{"formula": "Cs2RbGaOS2", "sg": "P21/c", "xc": "r²SCAN", "volume of the unit cell (28 atoms) [Å³]": 849.0, "volume per atom [Å³]": 30.32}
{"formula": "Y2IrGa3", "sg": "Cm", "xc": "r²SCAN", "cell volume V (12 atoms) [Å³]": 236.6, "volume per atom [Å³]": 19.72}
{"formula": "Ir2BiAsS2", "sg": "P21", "xc": "PET-OMAD-S (machine-learned potential)", "unit cell volume [Å³]": 212.8, "number of formula units Z": 2}
{"formula": "Ga2Al4NP5", "sg": "P3m1", "xc": "GGA-PBEsol", "volume of the unit cell (12 atoms) [Å³]": 225.6}
{"formula": "Ti2V2C3", "sg": "R3m", "xc": "GGA-PBEsol", "unit cell volume (hexagonal axes, Z = 3) [Å³]": 217.9, "volume per atom [Å³]": 10.38}
{"formula": "B2 ruthenium monosilicide", "xc": "PW91", "unit cell volume (Z = 1) [Å³]": 25.52, "volume per atom [Å³]": 12.76}
{"formula": "Mg3GaN", "sg": "Pm-3m", "xc": "r²SCAN", "unit cell volume [Å³]": 77.25, "number of atoms in the cell": 5}
{"formula": "Cs3SO4H", "sg": "P-43m", "xc": "PET-OMat-S (machine-learned potential)", "unit cell volume [Å³]": 222.4, "number of formula units Z": 1, "volume per atom [Å³]": 24.71}